Calculated properties

| compound | space group | method | result |
|---|---|---|---|
| RuCuZnGa | Pmmm | r2SCAN | per-atom electron population of the occupied Ru(4d) states 7.8; ruthenium 4d band centre (filled states only, Fermi level at zero) -2.53 eV; per-atom electron population of the occupied Cu(3d) states 9.7; copper 3d band centre (filled states only, Fermi level at zero) -3.69 eV; per-atom electron population of the occupied Zn(3d) states 10; zinc 3d band centre (filled states only, Fermi level at zero) -7.73 eV |
| Ca-Cu-Zn-Sn compound Ca₂Cu₃ZnSn₄ | P-4m2 | r2SCAN | per-atom electron population of the occupied Cu(3d) states 9.8; copper 3d band centre (filled states only, Fermi level at zero) -3.28 eV; per-atom electron population of the occupied Zn(3d) states 10; zinc 3d band centre (filled states only, Fermi level at zero) -7.59 eV; per-atom electron population of the occupied Sn(5s) states 1.6; tin 5s band centre (filled states only, Fermi level at zero) -7.56 eV |
| Ti-Co compound Ti₅Co₃ | P4/mmm | r2SCAN | per-atom electron population of the occupied Ti(3d) states 3.0; titanium 3d band centre (filled states only, Fermi level at zero) -1.67 eV; per-atom electron population of the occupied Co(3d) states 7.8; cobalt 3d band centre (filled states only, Fermi level at zero) -2.49 eV |
| Ba-Ir-Sn compound BaIrSn₂ | Cmcm | r2SCAN | per-atom electron population of the occupied Ba(5p) states 6.0; barium 5p band centre (filled states only, Fermi level at zero) -13.83 eV; per-atom electron population of the occupied Ir(5d) states 8.3; iridium 5d band centre (filled states only, Fermi level at zero) -2.39 eV; per-atom electron population of the occupied Sn(5s) states 1.5; tin 5s band centre (filled states only, Fermi level at zero) -7.39 eV |
| barium yttrium neptunium oxide (Ba₄YNp₃O₁₂) | C2/m | r²SCAN+U | per-atom electron population of the occupied Np(5f) states 3.7; barycentre of the filled part of the Np 5f band referenced to the valence band edge Ev -1.34 eV; per-atom electron population of the occupied O(2p) states 4.9; barycentre of the filled part of the O 2p band referenced to the valence band edge Ev -3.24 eV |
| La-Co-Zn compound La₂Co₂Zn₁₅ | R-3m | r2SCAN | per-atom electron population of the occupied Zn(3d) states 10; zinc 3d band centre (filled states only, Fermi level at zero) -7.55 eV |
| AuCr₂HS₄ | P-6m2 | r2SCAN | per-atom electron population of the occupied Au(5d) states 9.6; barycentre of the filled part of the Au 5d band referenced to the valence band edge Ev -2.93 eV; per-atom electron population of the occupied Cr(3d) states 4.7; barycentre of the filled part of the Cr 3d band referenced to the valence band edge Ev -2.20 eV; per-atom electron population of the occupied H(1s) states 0.6; barycentre of the filled part of the H 1s band referenced to the valence band edge Ev -6.11 eV |
| SrSnTeO₆ | P-31c | r2SCAN | per-atom electron population of the occupied Sn(5s) states 0.7; barycentre of the filled part of the Sn 5s band referenced to the valence band edge Ev -5.86 eV; per-atom electron population of the occupied Sn(5p) states 0.9; barycentre of the filled part of the Sn 5p band referenced to the valence band edge Ev -3.36 eV; per-atom electron population of the occupied Te(5s) states 0.7; barycentre of the filled part of the Te 5s band referenced to the valence band edge Ev -8.85 eV |
| Ba₂PO₃N | Pnma | r2SCAN | per-atom electron population of the occupied Ba(5p) states 5.9; barycentre of the filled part of the Ba 5p band referenced to the valence band edge Ev -11.74 eV; per-atom electron population of the occupied P(3p) states 1.1; barycentre of the filled part of the P 3p band referenced to the valence band edge Ev -5.28 eV; per-atom electron population of the occupied O(2p) states 5.1; barycentre of the filled part of the O 2p band referenced to the valence band edge Ev -3.64 eV |
| Li4Mn3V(PO4)4 | Pm | r²SCAN+U | per-atom electron population of the occupied Mn(3d) states 5.2; barycentre of the filled part of the Mn 3d band referenced to the valence band edge Ev -3.72 eV; per-atom electron population of the occupied V(3d) states 3.5; barycentre of the filled part of the V 3d band referenced to the valence band edge Ev -0.78 eV; per-atom electron population of the occupied P(3p) states 1.1; barycentre of the filled part of the P 3p band referenced to the valence band edge Ev -8.04 eV |
| NiCoGeO₄ | Imma | r²SCAN+U | per-atom electron population of the occupied Ge(4p) states 1.0; barycentre of the filled part of the Ge 4p band referenced to the valence band edge Ev -5.35 eV; per-atom electron population of the occupied O(2p) states 5.1; barycentre of the filled part of the O 2p band referenced to the valence band edge Ev -3.77 eV |
| erbium cobalt phosphide (Er₂Co₁₂P₇) | P-6 | r2SCAN | per-atom electron population of the occupied Er(5d) states 2.5; per-atom electron population of the occupied Co(3d) states 7.9; cobalt 3d band centre (filled states only, Fermi level at zero) -2.26 eV; per-atom electron population of the occupied P(3p) states 3.7; phosphorus 3p band centre (filled states only, Fermi level at zero) -5.52 eV |